Computed values

Task: estimate the r²SCAN with HSE06 band edges result for Tm on the Sr site in orthorhombic MgSrSi [Pnma] (at the allowed chemical potentials that minimize its formation energy).
Answer: formation energy with Fermi level at valence band top (charge +1) 0.51 eV and formation energy with Fermi level at valence band top (charge 0) 0.85 eV

Q: What does r²SCAN+rVV10 with HSE06 band edges give for interstitial S in KNdS2 [R-3m] (in the growth that favours it most) (remark: further charges may be stable)?
A: The formation energy with Fermi level at valence band top (charge +3) is 0.55 eV, the formation energy with Fermi level at valence band top (charge +2) is 0.23 eV, the formation energy with Fermi level at valence band top (charge +1) is 0.88 eV, the formation energy with Fermi level at valence band top (charge 0) is 1.33 eV and the formation energy with Fermi level at valence band top (charge -2) is 7.01 eV.

Task: estimate the r²SCAN+rVV10 with HSE06 band edges result for Se on the Cl site in orthorhombic Nb6LiCl19 [Pmma] (Wyckoff position 4j (0.15, 0.5, 0.93), chemical potential limit giving the lowest defect formation energy).
Answer: formation energy with Fermi level at valence band top (charge +1) 0.18 eV, formation energy with Fermi level at valence band top (charge 0) 0.40 eV and formation energy with Fermi level at valence band top (charge -1) 1.53 eV

Q: What does r²SCAN with HSE06 band edges give for the Ru vacancy in rhombohedral Ru3Ti2As2 [R3m] (3a site (0, 0, 0.87), most favorable growth conditions for the defect) (remark: further charges may be stable)?
A: The formation energy with Fermi level at valence band top (charge -2) is 0.62 eV.

Q: What does r²SCAN with HSE06 band edges give for an interstitial H atom in orthorhombic ZnCd2S3 [Imm2] (at the allowed chemical potentials that minimize its formation energy)?
A: The formation energy with Fermi level at valence band top (charge +1) is 0.09 eV and the formation energy with Fermi level at valence band top (charge -1) is 4.20 eV.

Q: What does r²SCAN with HSE06 band edges give for La on the Sr site in monoclinic YSrF5 [C2/c] (at the allowed chemical potentials that minimize its formation energy)?
A: The formation energy with Fermi level at valence band top (charge +1) is -7.37 eV, the formation energy with Fermi level at valence band top (charge 0) is 0.89 eV and the formation energy with Fermi level at valence band top (charge -1) is 9.61 eV.

Task: estimate the r²SCAN with HSE06 band edges result for Co on Bi's site in BaBiSbO6 [P-31c] (in equilibrium with the phases into which the crystal would decompose) (remark: further charges may be stable).
Answer: formation energy with Fermi level at valence band top (charge +2) 0.60 eV, formation energy with Fermi level at valence band top (charge +1) 0.26 eV, formation energy with Fermi level at valence band top (charge 0) 1.41 eV, formation energy with Fermi level at valence band top (charge -1) 3.71 eV, formation energy with Fermi level at valence band top (charge -2) 7.33 eV and formation energy with Fermi level at valence band top (charge -3) 10.99 eV

Q: What does r²SCAN with HSE06 band edges give for Co on Zn's site in ZnSc2O4 [Fd-3m] (in the growth that favours it most) (remark: further charges may be stable)?
A: The formation energy with Fermi level at valence band top (charge +3) is -1.79 eV, the formation energy with Fermi level at valence band top (charge +2) is -2.56 eV, the formation energy with Fermi level at valence band top (charge +1) is -1.57 eV and the formation energy with Fermi level at valence band top (charge -1) is 4.99 eV.

Q: What does r²SCAN+rVV10 with HSE06 band edges give for the S vacancy in trigonal In2Bi4S9 [P-3c1] (6f (0.28, 0, 0.25), growth limit minimizing the defect's ΔHf) (remark: further charges may be stable)?
A: The formation energy with Fermi level at valence band top (charge +2) is -0.84 eV and the formation energy with Fermi level at valence band top (charge 0) is 1.07 eV.

Task: estimate the r²SCAN with HSE06 band edges result for a Sr antisite on the Dy site in double perovskite NbDySr2O6 (at the allowed chemical potentials that minimize its formation energy).
Answer: formation energy with Fermi level at valence band top (charge +1) 1.14 eV, formation energy with Fermi level at valence band top (charge 0) 1.68 eV and formation energy with Fermi level at valence band top (charge -1) 2.69 eV

Task: estimate the r²SCAN+rVV10 with HSE06 band edges result for Dy on the Sr site in orthorhombic antiperovskite Sr3SiO (Wyckoff 4c, x = 0.01, y = 0.25, z = 0.06, in the chemical potential limit that most favors the defect).
Answer: formation energy with Fermi level at valence band top (charge +1) 0.07 eV and formation energy with Fermi level at valence band top (charge 0) 0.77 eV

Q: What does r²SCAN with HSE06 band edges give for Ti on the vanadium site in orthorhombic TlVO9S2 [P2_12_12_1] (at the allowed chemical potentials that minimize its formation energy) (remark: further charges may be stable)?
A: The formation energy with Fermi level at valence band top (charge +1) is 0.14 eV, the formation energy with Fermi level at valence band top (charge 0) is 1.38 eV and the formation energy with Fermi level at valence band top (charge -1) is 2.56 eV.

Q: What does r²SCAN+rVV10 with HSE06 band edges give for Sn on In's site in InAsS3 [Pnma] (in the growth that favours it most)?
A: The formation energy with Fermi level at valence band top (charge +1) is -1.14 eV and the formation energy with Fermi level at valence band top (charge 0) is 0.50 eV.

Task: estimate the r²SCAN with HSE06 band edges result for Mg on the Li site in tetragonal LiGeBO4 [I-4] (at the allowed chemical potentials that minimize its formation energy).
Answer: formation energy with Fermi level at valence band top (charge +1) -3.18 eV, formation energy with Fermi level at valence band top (charge 0) 2.79 eV and formation energy with Fermi level at valence band top (charge -1) 7.39 eV

Task: estimate the r²SCAN+rVV10 with HSE06 band edges result for an interstitial H atom in orthorhombic SnAg2BaSe4 [I222] (at the allowed chemical potentials that minimize its formation energy).
Answer: formation energy with Fermi level at valence band top (charge +1) 1.81 eV, formation energy with Fermi level at valence band top (charge 0) 1.72 eV, formation energy with Fermi level at valence band top (charge -1) 1.76 eV, formation energy with Fermi level at valence band top (charge -2) 2.98 eV and formation energy with Fermi level at valence band top (charge -3) 3.79 eV

Q: What does r²SCAN with HSE06 band edges give for a Li interstitial in tetragonal ScLiO2 [I4_1/amd] (at the allowed chemical potentials that minimize its formation energy) (remark: further charges may be stable)?
A: The formation energy with Fermi level at valence band top (charge +1) is -3.41 eV and the formation energy with Fermi level at valence band top (charge 0) is 1.86 eV.

Q: What does r²SCAN with HSE06 band edges give for an interstitial H atom in inverse spinel Ga2MgO4 [Imma] (at the allowed chemical potentials that minimize its formation energy)?
A: The formation energy with Fermi level at valence band top (charge +1) is -1.63 eV and the formation energy with Fermi level at valence band top (charge -1) is 6.67 eV.

Task: estimate the r²SCAN with HSE06 band edges result for interstitial Mg in C [Fd-3m] (in the growth that favours it most) (remark: further charges may be stable).
Answer: formation energy with Fermi level at valence band top (charge +2) 12.74 eV, formation energy with Fermi level at valence band top (charge +1) 15.01 eV and formation energy with Fermi level at valence band top (charge 0) 18.11 eV

Task: estimate the r²SCAN with HSE06 band edges result for the S vacancy in monoclinic Al2Ag2TeS3 [C2] (Wyckoff 4c, x = 0.25, y = 0.29, z = 0.7, in the chemical potential limit that most favors the defect).
Answer: formation energy with Fermi level at valence band top (charge +2) -0.03 eV, formation energy with Fermi level at valence band top (charge +1) 1.69 eV, formation energy with Fermi level at valence band top (charge 0) 1.61 eV, formation energy with Fermi level at valence band top (charge -1) 3.90 eV and formation energy with Fermi level at valence band top (charge -2) 6.78 eV

Q: What does r²SCAN with HSE06 band edges give for an As antisite on the Se site in tetragonal Al3AgAs2Se2 [P-4m2] (at the allowed chemical potentials that minimize its formation energy) (remark: further charges may be stable)?
A: The formation energy with Fermi level at valence band top (charge 0) is 0.58 eV and the formation energy with Fermi level at valence band top (charge -1) is 1.72 eV.

Task: estimate the r²SCAN with HSE06 band edges result for Pr on the Sr site in tetragonal SrBa4O5 [I4/m] (at the allowed chemical potentials that minimize its formation energy).
Answer: formation energy with Fermi level at valence band top (charge +1) -3.58 eV and formation energy with Fermi level at valence band top (charge 0) -0.09 eV

Q: What does r²SCAN+rVV10 with HSE06 band edges give for La on the Hg site in monoclinic SnHgAg2Te2S2 [C2] (at the allowed chemical potentials that minimize its formation energy)?
A: The formation energy with Fermi level at valence band top (charge +1) is 1.15 eV, the formation energy with Fermi level at valence band top (charge 0) is 1.79 eV and the formation energy with Fermi level at valence band top (charge -1) is 3.10 eV.

Task: estimate the r²SCAN+rVV10 with HSE06 band edges result for the Se vacancy in tetragonal In2AgPSe2 [I-4m2] (at the allowed chemical potentials that minimize its formation energy).
Answer: formation energy with Fermi level at valence band top (charge +2) 1.70 eV, formation energy with Fermi level at valence band top (charge +1) 1.94 eV, formation energy with Fermi level at valence band top (charge 0) 1.59 eV, formation energy with Fermi level at valence band top (charge -1) 2.43 eV and formation energy with Fermi level at valence band top (charge -2) 3.65 eV

Task: estimate the r²SCAN with HSE06 band edges result for C on the N site in orthorhombic WMg3N4 [Pmn2_1] (Wyckoff site 4b, x = 0.23, y = 0.68, z = 0.6, growth conditions minimizing the defect formation energy).
Answer: formation energy with Fermi level at valence band top (charge +1) 1.47 eV, formation energy with Fermi level at valence band top (charge 0) 2.38 eV and formation energy with Fermi level at valence band top (charge -1) 4.20 eV

Task: estimate the r²SCAN with HSE06 band edges result for Al on the Ti site in tetragonal TiHfO4 [I4_1/a] (at the allowed chemical potentials that minimize its formation energy).
Answer: formation energy with Fermi level at valence band top (charge +1) 0.70 eV, formation energy with Fermi level at valence band top (charge 0) 1.49 eV and formation energy with Fermi level at valence band top (charge -1) 2.32 eV

Task: estimate the r²SCAN with HSE06 band edges result for Te on the Sb site in α-AgSbS2 [C2/c] (at the allowed chemical potentials that minimize its formation energy).
Answer: formation energy with Fermi level at valence band top (charge +1) -0.46 eV, formation energy with Fermi level at valence band top (charge 0) 0.81 eV and formation energy with Fermi level at valence band top (charge -1) 1.81 eV

Q: What does r²SCAN with HSE06 band edges give for N on Se's site in YScO2Se [P21/m] (in the growth that favours it most) (remark: further charges may be stable)?
A: The formation energy with Fermi level at valence band top (charge +3) is 3.63 eV, the formation energy with Fermi level at valence band top (charge +2) is 2.96 eV, the formation energy with Fermi level at valence band top (charge +1) is 3.24 eV, the formation energy with Fermi level at valence band top (charge 0) is 4.17 eV and the formation energy with Fermi level at valence band top (charge -1) is 5.08 eV.

Q: What does r²SCAN with HSE06 band edges give for Ti on the Ta site in monoclinic TaLaO4 (at the allowed chemical potentials that minimize its formation energy)?
A: The formation energy with Fermi level at valence band top (charge -1) is 2.83 eV and the formation energy with Fermi level at valence band top (charge -2) is 7.26 eV.

Q: What does r²SCAN with HSE06 band edges give for B on the Si site in andalusite (Al2SiO5) (at the allowed chemical potentials that minimize its formation energy)?
A: The formation energy with Fermi level at valence band top (charge +1) is 1.50 eV, the formation energy with Fermi level at valence band top (charge 0) is 1.51 eV and the formation energy with Fermi level at valence band top (charge -1) is 3.75 eV.

Task: estimate the r²SCAN with HSE06 band edges result for a S antisite on the Al site in orthorhombic Al5As3S3 [Pmm2] (1a site (0, 0, 0), most favorable growth conditions for the defect).
Answer: formation energy with Fermi level at valence band top (charge +3) 3.70 eV, formation energy with Fermi level at valence band top (charge +2) 2.88 eV, formation energy with Fermi level at valence band top (charge +1) 2.88 eV, formation energy with Fermi level at valence band top (charge 0) 3.63 eV, formation energy with Fermi level at valence band top (charge -1) 4.84 eV and formation energy with Fermi level at valence band top (charge -2) 7.07 eV

Q: What does r²SCAN+rVV10 with HSE06 band edges give for In on Cd's site in Cd(CH4N2S)2(SCN)2·2H2O [P-1] (in equilibrium with the phases into which the crystal would decompose)?
A: The formation energy with Fermi level at valence band top (charge +1) is -1.16 eV, the formation energy with Fermi level at valence band top (charge 0) is 1.60 eV and the formation energy with Fermi level at valence band top (charge -1) is 4.51 eV.

Q: What does r²SCAN+rVV10 with HSE06 band edges give for O on the N site in triclinic C28H16Cu2FeN12 [P-1] (2i, frac. coords. 0.2 0.79 0.02, atomic μ fixed by the host's decomposition phases)?
A: The formation energy with Fermi level at valence band top (charge +1) is 0.52 eV, the formation energy with Fermi level at valence band top (charge 0) is 2.24 eV and the formation energy with Fermi level at valence band top (charge -1) is 5.68 eV.